Computed values

r2SCAN gives La₃Pt₃Bi₄ (I4̄3d, No. 220) a conventional cell volume (40 atoms) of 1070 Å³ and a volume per atom of 26.75 Å³.
LDA gives AuCu3-type YSn₃ a unit cell volume (Z = 1) of 96.80 Å³ and a volume per atom of 24.20 Å³.
r2SCAN gives MgP₂H₄ (I4̄m2, No. 119) a cell volume of 281.7 Å³ and a number of atoms in the cell of 14.
r²SCAN+U predicts that K₂CoO₂ (P2₁/c, No. 14) has a unit cell volume (Z = 4) of 381.0 Å³.
LDA gives GeO (P4/nmm, No. 129) a unit-cell volume of 52.12 Å³ and a number of formula units Z of 2.
MEAM (force field) gives CoFe₅ (Amm2, No. 38) a volume of the conventional unit cell (12 atoms) of 139.9 Å³.
OFR2 predicts that Mn3Sn (Fm-3m) (remark: not the ground state) has a unit cell volume (16 atoms) of 225.4 Å³.
LDA predicts that Sn (P6₃/mmc, No. 194) has a cell volume (8 atoms) of 274.4 Å³.
r2SCAN gives WRu₆Ir (P6̄m2, No. 187) a cell volume of 110.7 Å³ and a number of atoms in the cell of 8.
r²SCAN+U predicts that Rb₂KCrOF₅ (Fmm2, No. 42) has a unit-cell volume of 676.4 Å³, a number of atoms in the cell of 40 and a volume per atom of 16.91 Å³.
vdW-DF-C09 predicts that KNaZn₂F₆ (Fm3̄m, No. 225) has a unit-cell volume of 525.1 Å³ and a number of formula units Z of 4.
PBEsol gives Ge3S2Se (P-3m1) a unit cell volume (6 atoms) of 119.0 Å³.
r²SCAN+D3(BJ)-ATM predicts that VReS3Te (P3m1) has a conventional cell volume (Z = 1) of 111.0 Å³.
r2SCAN gives CdSe (Fm3̄m, No. 225) a cell volume of 183.8 Å³, a number of atoms in the cell of 8 and a volume per atom of 22.97 Å³.
PET-OMat-S (machine-learned potential) gives ordered In₀.₅Al₀.₅Sb (R3m, No. 160) a unit cell volume (hexagonal axes, 12 atoms) of 399.0 Å³.
MACE-MPA-0 (machine-learned potential) predicts that MgHg₄S₅ (I4̄m2, No. 119) has a unit cell volume of 526.6 Å³ and a number of formula units Z of 2.